First-principles data

We ran DFT (PBEsol) on SrRhNi (Imma, orthorhombic) and found that its lowest optical phonon frequency at Γ (imaginary shown as negative) is 96.36 cm⁻¹.

We ran DFT (r2SCAN) on HfCuPb (Pnma, orthorhombic) (-1% equibiaxial strain in (100)) and found that its longest Hf–X distance (X = first-shell neighbor) is 3.349 Å and its ε_zz (z normal to the (100) plane) is 0.947 %.

We ran r2SCAN+U shifted to the HSE06 gap on CeNiV2O8 (P-3m1) and found that its photon energy at which the direct absorption coefficient reaches 1 μm⁻¹ is 3.27 eV, its theoretical absorption onset energy minus bandgap is 0.19 eV, its photon energy at which the direct absorption coefficient reaches 10 μm⁻¹ is 3.70 eV, its α at 589 nm (direct transitions only) is 0.00 per μm and its limiting efficiency of a 0.5-micrometre-thick solar cell based on the direct absorption spectrum is 2.3 %.

When RbTlMnBr4 (P21/m, monoclinic) is calculated with r2SCAN+U+rVV10, the electron effective mass at 5° from the c axis is 0.84 m₀, the m_e* at 5° from the (100) plane normal is 0.90 m₀ and the effective mass of electrons along the crystallographic b axis is 1.2 m₀.